DFT results

Crystal	Space group	System	Functional	Remark	Result
ordered Sr₀.₅Ca₀.₅N₂	C2, #5	-	r2SCAN	-	bulk over shear modulus 1.90; longitudinal sound speed 5.69 km/s; transverse sound speed 3.17 km/s; mean sound speed 3.53 km/s; Debye temperature 434 K; minimum lattice thermal conductivity 1.1 W/(m K)
CIN	Pmmn, #59	-	optB88-vdW	-	electron effective mass 2.26 m_e
zinc-blende gallium antimonide	F4̄3m, #216	Te–vacancy complex (Te_Sb–V_Sb)	HSE06	the host may rearrange around Te_Sb–v_Sb(+2); Te_Sb–v_Sb can rearrange into a lower defect	metastable transition level above valence band (+2/+1) 0.26 eV; metastable transition level below conduction band (+2/+1) 0.50 eV
SnSb₂Te₄	R3̄m, #166	temperature: 600, bands: hse06, carriers: holes, doping: 19	strained cells' levels (r2SCAN, without spin-orbit coupling)	-	holes' deformation potential 5.9 eV
CoRuO4	I41md	-	r2SCAN+U	-	shear modulus 116 GPa; Young's modulus 303 GPa
Au₄Zn₃ intermetallic	Im3̄m, #229	-	r2SCAN	-	interband ε2 (0.5 eV) 70; interband ε2 (0.75 eV) 61; interband ε2 (1 eV) 43; interband ε2 (1.25 eV) 19; interband ε2 (1.5 eV) 11; interband ε2 (2 eV) 7.6
MoRu₆Co₃ intermetallic	P3m1, #156	biaxial ε∥ = +1%, (101̄0) plane	r2SCAN	-	lattice constant c 21.13 Å; density 11.04 g/cm³; mean distance to the nearest neighbour 2.580 Å; shortest distance from Ru to its first shell of neighbours 2.574 Å; longest distance from Ru to its first shell of neighbours 2.712 Å; strain normal to the (10-10) plane -0.756 %
sodium phosphite (Na₂HPO₃)	P2₁/c, #14	-	r2SCAN	-	hole mass (along b) 11 m_e; hole mass (at 18° from a) 14 m_e; hole mass (at 18° from the normal to the ab plane) 26 m_e
Ni₆Pt₅PdFe₂Mn₂	Fmm2, #42	-	SOGGA11	doubtful: it includes the strain energy of another functional's geometry	energy of mixing from MnFePt3Ni3 and MnFePd3Ni3 in the Pmmm structure 0.031 meV/atom
Cu₂Tl₃Br₂Cl₅	I4/mmm, #139	-	HSE06	-	sizes of the largest moments within atomic spheres (Cu) 0.64 μB; sizes of the largest moments within atomic spheres (Br) 0.11 μB
ordered Mg₀.₂₅Cd₀.₇₅S	P4̄3m, #215	S self-interstitial	r2SCAN+rVV10 with HSE06 band edges	-	unpaired electrons (charge +2) 0.00; unpaired electrons (charge +1) 1; unpaired electrons (charge 0) 0.00
Ta4AuAlC2	P-6m2	-	r2SCAN	-	interband ε2 (0.5 eV) 31; interband ε2 (0.75 eV) 39; interband ε2 (1 eV) 49; interband ε2 (1.25 eV) 34; interband ε2 (1.5 eV) 25; interband ε2 (2 eV) 23
VC10O6N3H8	C2	-	r2SCAN+rVV10	-	electron density of states mass 8.3 m_e; effective density of conduction states at 300 K 6e+20 per cm³; distance to the next conduction band 0.42 eV; hole mass 6.3 m_e; hole density of states mass 8.2 m_e; effective density of valence states at 300 K 5.9e+20 per cm³
La3Al2I2	P-1	-	HSE06	-	density of states within about 0.4 eV of the Fermi level 0.471 states/eV per atom
ordered Hf₀.₅Zr₁.₅Hg	P4mm, #99	-	HSE06	-	lowest optical phonon at the zone centre (negative if imaginary) 63.76 cm⁻¹
Sc₈PdCu₂ intermetallic	C2/m, #12	-	r2SCAN	-	volume 20.6 Å³/atom
MnFeB	C2/m	(100) surface	r2SCAN	-	work function 3.92 eV
La₃AlVSe₇ (lanthanum aluminum vanadium selenide)	P6₃, #173	at T = 600 K	r2SCAN+rVV10	-	lattice thermal conductivity 0.80 W/(m K); isotopically pure lattice thermal conductivity 0.80 W/(m K); lattice thermal conductivity in 100 nm grains 0.70 W/(m K); lattice thermal diffusivity 0.50 mm²/s; isochoric heat capacity 1.60 MJ/(m³ K); heat capacity weighted anharmonic linewidth percent of frequency 3.0
cubic Ag(100)/cubic BaSnO₃(100) interface	-	-	r2SCAN+rVV10 with HSE06 band edges	this method failed a lab check: a barrier's change between two metals on one substrate	electron barrier 0.0543 eV; hole barrier 2.53 eV
Bi2Al4O9	Pbam	Al vacancy, site 4e at 0 0 0.26	HSE06	further charges may be stable	transition level above valence band (+1/0) 1.16 eV; transition level below conduction band (+1/0) 2.94 eV; transition level above valence band (0/-1) 1.24 eV; transition level below conduction band (0/-1) 2.85 eV; transition level above valence band (-1/-2) 1.36 eV; transition level below conduction band (-1/-2) 2.74 eV
Co₃Ir₂Ga₄Al₂ intermetallic	P3̄m1, #164	-	PBEsol	-	volume 13.3 Å³/atom
Ag2Co5	I4/mmm	-	MACE-MPA-0 (machine-learned potential)	-	elastic constant C44 58.67 GPa; Poisson's ratio (Hill average) 0.346; longitudinal speed of sound in a polycrystal 4.519 km/s; transverse speed of sound in a polycrystal 2.190 km/s; elastic Debye temperature 311.6 K
FrRbMnF6	F-43m	(110) surface, 12.5 Å film	PBEsol	-	largest spin moment on one atom 2.485 μB
Y₂FeRh₄B₄ (yttrium iron rhodium boride)	Fmmm, #69	-	r2SCAN	-	mean Bader charge (Y) 1.77 e; mean Bader charge (Fe) -0.14 e; mean Bader charge (Rh) -0.59 e; mean Bader charge (B) -0.26 e